DFT results

Crystal	Space group	Theory	Electron effective mass [m_0]
Ra₂OBrF	P3m1	r2SCAN+rVV10	0.36